Compound; Symmetry; System; Theory; Remark; Result
Ca2TaO3 (calcium tantalum oxide); C2/m, monoclinic; -; r²SCAN; -; "calculated density 6.956 g/cc; β (conventional cell) 124.0 deg"
ZnRh2O5 (zinc rhodium oxide); Cc, monoclinic; -; r²SCAN; -; atomic volume 10.6 Å³/atom
K3Nb3O12B2; P-62m, hexagonal; (10-11) slab, a half-occupied layer of NbO termination above K; r²SCAN; -; "shift of the outer Nb atoms toward the vacuum, relative to the slab midplane -0.32 angstrom; shift of the outer O atoms toward the vacuum, relative to the slab midplane 0.48 angstrom"
Ba2Hf7O16 (barium hafnium oxide); R-3, rhombohedral; -; GW (G0W0 from r2SCAN); -; "calculated minimum direct energy gap 6.38 eV; quasiparticle weight at the valence band maximum 0.77; quasiparticle weight at the conduction band minimum 0.84; calculated energy gap including spin-orbit interaction 6.11 eV; calculated smallest same-k valence-to-conduction gap with SOC 6.37 eV"
intermetallic Ba2PdZn6Ga; R-3m, rhombohedral; -; r²SCAN; -; "imaginary dielectric function ε_2 (interband only) at 3 eV 10; imaginary dielectric function ε_2 (interband only) at 5 eV 4.2"
Ac2CdN2Br2; C2/m; -; HSE; -; "calculated minimum direct energy gap 3.74 eV; calculated energy gap including spin-orbit interaction 3.43 eV; calculated smallest same-k valence-to-conduction gap with SOC 3.70 eV"
Rb2CuF4 (rubidium copper fluoride); Cmce, orthorhombic; -; r2SCAN+U; -; magnetic moment on the copper atom 0.79 μ_B
intermetallic CaYMgZn; F-43m, cubic; -; r²SCAN; -; "imaginary dielectric function ε_2 (interband only) at 0.5 eV 49; imaginary dielectric function ε_2 (interband only) at 0.75 eV 28; imaginary dielectric function ε_2 (interband only) at 1 eV 22; imaginary dielectric function ε_2 (interband only) at 1.25 eV 17; imaginary dielectric function ε_2 (interband only) at 1.5 eV 11; imaginary dielectric function ε_2 (interband only) at 2 eV 11"
BaPt2SnSb; P4/nmm; -; r²SCAN; -; "absorption cross section per particle volume (C_abs/V) for a small sphere immersed in water, 400 to 700 nm 26 μm²/μm³; absorption cross section per particle volume (C_abs/V) for a small sphere immersed in water, 700 to 1350 nm 7.0 μm²/μm³"
Zn3In2Te6 (zinc indium telluride); R3, rhombohedral; at a temperature of 600 K; r2SCAN+rVV10; -; "median MFP of heat-carrying phonons 45 nm; thermal-conductivity-weighted median phonon group velocity 1.6 km/s; median relaxation time τ of the heat carriers 27 ps"
B2 nickel monoaluminide; -; dilute Zr impurity; r²SCAN; "it replaces Al; with a chemical potential of -1.14 eV for the replaced atom"; enthalpy of solution from the pure element -0.03 eV
intermetallic Ba2NiPdZn6; Fm-3m, cubic; -; r²SCAN; -; calculated density 6.23 g/cc